Calculated properties

- Na5SnTe (sodium tin telluride) (P6_3/mmc): r2SCAN, from the Fermi surface direction-averaged plasma frequency 2.41 eV